First-principles data

crystal	symmetry	system	functional	remark	result
KCrF₂Cl₂	P4/mmm, tetragonal	same cell size and shape as KTiF₂Cl₂	HSE06	-	maximum local spin moment 2.887 μB
Rb₂MgAt₄	I4/mmm, tetragonal	-	r2SCAN+rVV10	-	heat of formation -1.23 eV/atom
Tl3Cu2F7	I4/mmm	-	HSE06	-	max abs(m) in Cu atomic spheres 0.82 μB
V₄WFe	P4/mmm, tetragonal	-	r2SCAN	-	heat of formation -0.08 eV/atom
beta-ZnB₄O₇	-	at T = 600 K	r2SCAN	-	a-axis phonon thermal conductivity κ_ph 9.9 W m⁻¹ K⁻¹; κ_L,b 11 W m⁻¹ K⁻¹; phonon thermal conductivity parallel to c 11 W m⁻¹ K⁻¹
BaV₁₃O₁₈	P1, triclinic	one barium and one vanadium atom with their lattice sites swapped, charge: 0	r2SCAN+U	ends as another defect, in which an exchanged atom lies far from the site that it was given	defect formation energy E_form of a closely spaced antisite pair 7.13 eV
Zr6Co2C5N	Pmmm	(001) surface	PBEsol	-	surface energy per unit area 1.97 J/m²
Sr₂Au₆ZnGe	C2/m, monoclinic	-	r2SCAN	-	PDOS(E_F) of strontium 4d orbitals per eV per atom of Sr 0.34; PDOS(E_F) of gold 5d orbitals per eV per atom of Au 0.065; PDOS(E_F) of zinc 3d orbitals per eV per atom of Zn 0.008; PDOS(E_F) of germanium 4s orbitals per eV per atom of Ge 0.056; PDOS(E_F) of germanium 4p orbitals per eV per atom of Ge 0.47
AuRhCl₄	C2/c, monoclinic	-	r2SCAN+rVV10	-	distance to the convex hull 70 meV per atom; cohesive energy (E_coh) 3.14 eV/atom; mass density 4.56 g/cm³; ΔH_f (incl. SOC) -0.651 eV/atom
Ti₆Pd₅Ge	Cmmm, orthorhombic	-	r2SCAN	-	principal component of the electric field gradient at the germanium site -8.69 ×10²¹ V/m²; electric field gradient asymmetry η at the germanium nucleus 0.15; Ge quadrupolar coupling constant C_Q (absolute value) 41.2 MHz; highest nuclear quadrupole resonance frequency of germanium 6.85 MHz
InSb-IV(110) slab	Cmcm, orthorhombic	d_slab = 13.0 Å	MS1	doubtful: it includes the strain energy of another functional's geometry	surface energy per unit area 0.58 J/m²
CaCu₃	R3̄m, rhombohedral	-	PET-OMat-S (machine-learned potential)	-	softest optical mode frequency at q = 0 (negative if unstable) 76.79 cm-1
NaAuI₂	R3̄m, rhombohedral	-	r2SCAN with spin–orbit coupling	-	hole-band spin splitting 0.00 meV; spin-splitting parameter α of the valence band 0.00 eV Å; conduction band spin-splitting energy 0.00 meV; k-linear conduction-band spin-splitting coefficient 0.00 eV Å
Cs₄B₉S₉	P1̄, triclinic	-	HSE06	-	high-frequency dielectric constant 3.29; optical index n 1.82; birefringence Δn 0.068; reflectance R (hν < E_g) 0.084; electronic contribution to the polarizability 56.3 Å³ per formula unit
CaCu3Ni2W2O12	Pn-3	-	r2SCAN+U	-	magnetisation with non-collinear order allowed 0.00 T; ΔE = E(FM) − E(lowest order, noncollinear included) 3 meV per magnetic atom
Ca2GeSiN4	I-4	-	r2SCAN	signs depend on the cell's orientation	second-order nonlinear coefficient d14 7.19 pm/V; second-order nonlinear coefficient d31 -2.12 pm/V
fairfieldite (Ca₂Mn(PO₄)₂·2H₂O)	-	-	r2SCAN+U	-	V/N 10.1 Å³/atom
LaRhAl₃	I4mm, tetragonal	-	r2SCAN	-	PDOS(E_F) of lanthanum 5d orbitals per eV per atom of La 0.86; PDOS(E_F) of lanthanum 4f orbitals per eV per atom of La 0.090; PDOS(E_F) of rhodium 4d orbitals per eV per atom of Rh 0.54; PDOS(E_F) of aluminum 3p orbitals per eV per atom of Al 0.41
Hg2O(NO3)	P21/c	-	r2SCAN+rVV10	-	shear modulus μ 11.6 GPa; tensile modulus 32.0 GPa; Poisson ratio 0.38; mass density 7.75 g/cm³; incompressibility K 37.6 GPa; universal anisotropy index A^U 1.5
Rb₅ErMo₄O₁₆	P2/c, monoclinic	-	r2SCAN	-	V/N 18.2 Å³/atom
Cr₁₁Si₅	Pm3̄m, cubic	-	MS-PBEl	doubtful	computed E_gap 0.00 eV
MgHg₂Cl₆	C2/m, monoclinic	-	r2SCAN+D3(BJ)	-	softest optical mode frequency at q = 0 (negative if unstable) 20.57 cm-1
FeVO₄	C2/m, monoclinic	-	r2SCAN+U	-	electron effective mass along [010] 2.4 mₑ; electron effective mass at 20° from [101] 3.9 mₑ; electron effective mass at 14° from [101̄] 21 mₑ
La₂IrAgZn₄	Amm2, orthorhombic	-	r2SCAN	-	D(E_F) with spin-orbit interaction 0.50 per eV per atom